| compound | space group | theory | result |
|---|---|---|---|
| LiH2Cl | Amm2 | r2SCAN+rVV10 | m*_DOS,h 11 m_0; valence band effective density of states Nv at 300 K 9.6e+20 cm^-3; energy separation between the two highest valence bands 0.06 eV |
| TaMoS4 | Cm | r2SCAN+rVV10 | m*_DOS,h 3.3 m_0; valence band effective density of states Nv at 300 K 1.5e+20 cm^-3; E(VB) − E(VB−1) in the spin channel of the valence-band maximum 0.28 eV |
| AgRuCl4 | P-1 | r2SCAN+rVV10 | m*_DOS,h 7.2 m_0; valence band effective density of states Nv at 300 K 4.8e+20 cm^-3; E(VB) − E(VB−1) in the spin channel of the valence-band maximum 0.13 eV |
| WO2F2 | Cmcm | r2SCAN+rVV10 | m*_DOS,h 5.1 m_0; valence band effective density of states Nv at 300 K 2.9e+20 cm^-3; energy separation between the two highest valence bands 0.00 eV |
| SnSO4 | Pnma | r2SCAN+rVV10 | m*_DOS,h 3.1 m_0; valence band effective density of states Nv at 300 K 1.4e+20 cm^-3; energy separation between the two highest valence bands 0.00 eV |
| Bi2O2Se | C2/c | r2SCAN+rVV10 | m*_DOS,h 3.1 m_0; valence band effective density of states Nv at 300 K 1.4e+20 cm^-3; energy separation between the two highest valence bands 0.15 eV |
| In2SiSeS2 | P-1 | r2SCAN+rVV10 | m*_DOS,h 1.7 m_0; valence band effective density of states Nv at 300 K 5.6e+19 cm^-3; energy separation between the two highest valence bands 0.23 eV |
| NbS3 | P2_1/c | r2SCAN+rVV10 | m*_DOS,h 5.5 m_0; valence band effective density of states Nv at 300 K 3.2e+20 cm^-3; energy separation between the two highest valence bands 0.00 eV |
| DyI3 | C2/m | r2SCAN+rVV10 | m*_DOS,h 2.4 m_0; valence band effective density of states Nv at 300 K 9.3e+19 cm^-3; energy separation between the two highest valence bands 0.00 eV |
| C4H7CdN3O6S | P-1 | r2SCAN+rVV10 | m*_DOS,h 3.4 m_0; valence band effective density of states Nv at 300 K 1.6e+20 cm^-3; energy separation between the two highest valence bands 0.22 eV |
| NiN2S2 | C2/m | r2SCAN+rVV10 | m*_DOS,h 3.0 m_0; valence band effective density of states Nv at 300 K 1.3e+20 cm^-3; energy separation between the two highest valence bands 0.01 eV |
| BiGa2AlSe6 | C2/c | r2SCAN+rVV10 | m*_DOS,h 2.7 m_0; valence band effective density of states Nv at 300 K 1.1e+20 cm^-3; energy separation between the two highest valence bands 0.05 eV |
| LiCO2Br | Pmmn | r2SCAN+rVV10 | m*_DOS,h 11 m_0; valence band effective density of states Nv at 300 K 9.3e+20 cm^-3; energy separation between the two highest valence bands 0.00 eV |
| Mg3Ga2Cl8 | C2/m | r2SCAN+rVV10 | m*_DOS,h 2.3 m_0; valence band effective density of states Nv at 300 K 8.9e+19 cm^-3; energy separation between the two highest valence bands 0.24 eV |